First-principles data

We ran hybrid DFT (HSE06) on ZnSrF4 [Cmcm] and found that its cell volume (Z = 4) is 351.2 Å³ and its volume per atom is 14.63 Å³.

When AlGa2BiN4 [Ama2] is calculated with hybrid DFT (HSE06), the unit cell volume is 416.3 Å³ and the number of formula units Z is 4.

We ran DFT-PBEsol on cubic FeBiO3 and found that its volume of the conventional unit cell (5 atoms) is 54.68 Å³ and its volume per atom is 10.94 Å³.

We ran r²SCAN+rVV10 on GeBi2Se4 [I-4m2] and found that its unit cell volume (14 atoms) is 381.6 Å³.